| crystal | symmetry | functional | remark | NiAl–RhAl mixing energy (Pm-3m endmembers as reference) [meV per atom] |
|---|---|---|---|---|
| NiRhAl2 | P4/mmm | LDA (VWN) | doubtful: it includes the strain energy of another functional's geometry | 49.80 |